Computed values

formula; space group; functional; incompressibility [GPa]
Be4Ni3Si2; R3m; GGA-PBEsol; 173
Mg3Te4Zn; I-42m; r2SCAN+rVV10; 42
Zn8S3O2SeTe2; Pmm2; SevenNet-l3i5 (machine-learned potential); 67
Cu6Zn6Zr; Immm; r²SCAN; 129
Ge4Hf4ScTa; P4/m; r²SCAN; 143
Ni3O4; Cmmm; r2SCAN+U; 165
Bi3SbTe6; R-3m; r2SCAN+rVV10; 30
IrNiV; Cm; r²SCAN; 273
CaO7Ti2Zr; P-1; r²SCAN; 174
Al3Cu2NiSc3; P-62m; r²SCAN; 109
Al3AuRh2Zr3; P-62m; r²SCAN; 154
Hf3AlC; Cmcm; r²SCAN; 151
gamma2′-AuCd; -; r²SCAN; 104
La2Rh2Zn15; R-3m; r²SCAN; 93
SrAg4As2; P42/mnm; r²SCAN; 74
CaN2O8Ti; P-3; GGA-PBEsol; 74